Simulation summary

formula & symmetry & case & method & remark & result \\
\hline
Ca2Pt3O8 & R-3m & H interstitial (H_{i}), assuming phase equilibrium with the bulk decomposition products & r²SCAN with HSE06 band edges & further charges may be stable & defect formation energy ΔH_D,q (q = +1, E_F = E_V) 0.00 eV; defect formation energy ΔH_D,q (q = -1, E_F = E_V) 3.09 eV \\
Na3UTe4 & P2/c & - & r²SCAN+rVV10 & - & electron effective mass 13.00 mₑ \\
Ga2CrVO6 & R3 & - & r²SCAN+U & - & net magnetization 0.50 Bohr magnetons per atom \\
Ba3Ag2Ga2 & C2/m & - & r²SCAN & - & ε_2^inter(0.5 eV) 32; ε_2^inter(0.75 eV) 19; ε_2^inter(1 eV) 25; ε_2^inter(1.25 eV) 22; ε_2^inter(1.5 eV) 16; ε_2^inter(2 eV) 12 \\
Hf2ZnBi2 & I4/mmm & - & r²SCAN+rVV10 & - & formation energy from the elements -0.14 eV/atom \\
ZrNbFe4 & F-43m & - & r²SCAN, Reuss's bound at 300 K & - & bulk modulus in the Reuss approximation at T = 300 K from the r2SCAN meta-GGA 145.7 GPa \\
MnAuSe2 & R-3m & - & r²SCAN & - & formation energy from the elements -0.48 eV/atom \\
Lu2RuAl3 & P63/mmc & - & r²SCAN & - & calculated band-gap energy 0.00 eV \\